DFT (PBEsol) gives Ca2Cu2Ga (space group C2/m) a unit cell volume of 199.7 Å³, a number of formula units Z of 2 and a volume per atom of 19.97 Å³.
MACE-MPA-0 (machine-learned potential) predicts that AgAsO2 (space group C2) has a volume of the unit cell of 291.4 Å³ and a number of atoms in the cell of 16.